LiTlUS3 (space group Cmcm) by r2SCAN => me* (DOS) 2.6 mₑ, conduction band effective density of states Nc at room temperature 1.1e+20 per cm³, energy difference from the first conduction band to the next with the same spin 0.04 eV, absolute energy difference between the majority- and minority-spin conduction band edges 0.88 eV, mh* 5.8 mₑ, m*_DOS,h 5.3 mₑ
CsTmP₄O₁₂·6H₂O (space group C2/c, No. 15) by r2SCAN => me* (DOS) 0.53 mₑ, conduction band effective density of states Nc at room temperature 9.7e+18 per cm³, splitting between the lowest and second-lowest conduction bands 0.54 eV, mh* 10 mₑ, m*_DOS,h 12 mₑ, effective density of states in the valence band at room temperature 1.1e+21 per cm³